Calculations on Ga3P2As in Imm2 with PBE yield a conventional cell volume (Z = 2) of 261.3 Å³. Calculations on BaHgP in P63/mmc with PET-OMat-S (machine-learned potential) (remark: doubtful: it relaxed to a cell whose proportions differ from the given one's by over 8%) yield a volume of the unit cell of 178.5 Å³ and a number of formula units Z of 2. Calculations on MnFe2Ru in I4/mmm with optPBE-vdW yield a volume of the conventional unit cell (Z = 2) of 91.30 Å³. Calculations on potassium tribromide in I4/mcm with r2SCAN+rVV10 yield a volume of the unit cell (16 atoms) of 541.3 Å³. With PET-OMat-S (machine-learned potential), we obtain for Ba3NiRu2Ir3As6 in F222 a volume of the unit cell of 1304 Å³ and a number of atoms in the cell of 60. With PBEsol, we obtain for Al3CdBi in P21/m a unit cell volume of 208.1 Å³, a number of formula units Z of 2 and a volume per atom of 20.80 Å³. Calculations on Ba4N2Te in P2/m with r2SCAN yield a conventional cell volume of 239.7 Å³ and a number of atoms in the cell of 7. Calculations on PdCoSi4 in P4/mmm with PBE yield a volume of the conventional unit cell of 86.37 Å³ and a number of atoms in the cell of 6.